Formula & Symmetry & System & Theory & Remark & Result \\
\hline
NaReF6 & Fm-3m & - & r²SCAN & - & spin polarization ratio near the Fermi energy 100 %; maximum site-projected spin moment 1.691 Bohr magnetons \\
BC₃Co₂ & Fmmm & - & SCAN+rVV10 & doubtful & spin polarization ratio near the Fermi energy -29.02 %; maximum site-projected spin moment 1.284 Bohr magnetons \\
Ga₂In₆Mn & P-62m & - & HSE06 & doubtful & spin polarization ratio near the Fermi energy -21.97 % \\
HfIn₆Sc₄Ti & I4/mmm & +1.5% biaxial strain in the (001) plane & GGA-PBEsol & - & spin polarization ratio near the Fermi energy 13.20 %; maximum site-projected spin moment 0.340 Bohr magnetons; strain energy Es 3.236 meV per atom; mean in-plane stress (negative in compression) 1.642 GPa \\
Mn₈Si & I4/mmm & neutral Si-on-Mn antisite defect (next to 11 Mn and 1 Si), 27-atom cell & BEEF-vdW & doubtful & spin polarization ratio near the Fermi energy -1.88 % \\
Ga₂Mn₂Se₅ & P-3m1 & - & rVV10 & not the ground state; doubtful & spin polarization ratio near the Fermi energy -4.53 % \\
Co₂Ni₈Pt & C2/m & - & HISS & doubtful: the cells may be in different spin or electronic states, so their differences needn't come from the stated change & spin polarization ratio near the Fermi energy -25.13 %; maximum site-projected spin moment 2.264 Bohr magnetons \\
Cu₃Ni₂ & Immm & +1% biaxial strain in the (100) plane & r²SCAN & doubtful & spin polarization ratio near the Fermi energy -59.03 %; strain energy Es 2.025 meV per atom; mean in-plane stress (negative in compression) 3.088 GPa \\
NiPt₉Sc₂ & P4/mmm & Ti-on-Sc substitution, 1 in 4 & GGA-PBEsol & doubtful & spin polarization ratio near the Fermi energy -13.35 %; net magnetic moment of the simulation cell (spin only) 2.292 Bohr magnetons; maximum site-projected spin moment 0.651 Bohr magnetons \\
FeAuBi3 & P21/m & - & HSE06 & - & spin polarization ratio near the Fermi energy 6.62 %; maximum site-projected spin moment 3.022 Bohr magnetons \\
NbReSe₂Te₂ & P3m1 & - & r2SCAN+rVV10 & - & spin polarization ratio near the Fermi energy -12.05 % \\
CdCr₂O₆V & R3 & R3 order with 100% unlike pairs & r2SCAN+rVV10 & - & spin polarization ratio near the Fermi energy 100 %; maximum site-projected spin moment 2.602 Bohr magnetons \\
Mg₂O₄V & Fd-3m & Ag-on-vanadium substitution, 1 in 4 & GGA-PBEsol & doubtful & spin polarization ratio near the Fermi energy 34.76 %; net magnetic moment of the simulation cell (spin only) 0.424 Bohr magnetons \\